Computed values

monoclinic Cu2Ga2SeTe3 (space group C2, No. 5), (001)-plane biaxial strain: -1.2% / r²SCAN / lowest Γ-point phonon frequency excluding acoustic modes (imaginary reported as negative) 59.84 cm^-1